DFT results

LaSnSbO6 (P312), temperature: 300, carriers: electrons, doping: 19 by DFT-r2SCAN => AMSET electron mobility along the second-best axis at 300 K 40 cm²/Vs, ratio of POP to total scattering rate for electrons in the pristine crystal at T = 300 K 97 %, AMSET carrier mobility at an n-type doping level of 10¹⁹ cm⁻³ and T = 300 K 53 cm²/Vs, n-type electrical conductivity from AMSET at a carrier density of 10¹⁹ cm⁻³ and T = 300 K 85 S/cm, peak dimensionless figure of merit for electron carriers at 300 K with an assumed phonon thermal conductivity κ$_{ph}$ 0.08, CBM deformation potential E$_{def}$ 6.1 eV